DFT results

GGA-PBEsol run on Ge₂PdTi₂ (#127) finished: volume of the unit cell (Z = 2) = 154.1 Å³, volume per atom = 15.41 Å³
r²SCAN run on Al₂Na₂O₁₂P₂SiSr (#142) finished: unit cell volume = 1656 Å³, number of atoms in the cell = 160
rVV10 run on In₂O₄Sr (#62) finished: unit-cell volume = 388.4 Å³, number of formula units Z = 4, volume per atom = 13.87 Å³
HSE06 run on PS₂Sc (#8) finished: unit cell volume (16 atoms) = 386.3 Å³